SnAsTe3 (P21/m) by r2SCAN => magnetic moment 0.00 μB/formula unit
cubic Mo$_{16}$Co$_{15}$Ga$_{16}$ (I$\bar{4}$3m) by r2SCAN => total magnetic moment 0.00 μB per formula unit
triclinic Ag$_{3}$(PO$_{4}$)$_{2}$ (P$\bar{1}$) by r2SCAN => total spin moment per formula unit 0.00 μB
orthorhombic GdCuZn (Imm2) by LDA => magnetic moment 7.12 μB per formula unit